| Formula | Space group | Method | Highest polar longitudinal frequency [cm-1] | expt. |
|---|---|---|---|---|
| AsCuO6Sb | #15 | r²SCAN and HSE06 | 752 | - |
| CuGd3GeS7 | #173 | r²SCAN and HSE06 | 440 | - |
| Ga2S3 | Cm | r²SCAN and r²SCAN+rVV10 | 438 | Ga2S3 (γ, F-43m): zone-centre LO phonon 360 cm⁻¹ (298 K, infrared reflectivity) |
| AgCoF5 | #15 | r²SCAN+U and HSE06 | 689 | - |
| S5Sm2Sn | #55 | r2SCAN | 343 | - |
| tetragonal double perovskite barium holmium tantalate | - | r2SCAN | 690 | - |
| Ba2F2Fe2OSe2 | #139 | r²SCAN and HSE06 | 423 | - |
| Ba3Co2O9Ru | #8 | r²SCAN+U and HSE06 | 742 | - |
| MgPtO3 | R3c | r2SCAN | 679 | - |
| Ca3Ga2N4 | #15 | r2SCAN | 707 | - |
| sodium thiocyanate | #62 | r2SCAN | 2139 | - |
| BeO4Zn3 | #31 | r2SCAN | 811 | - |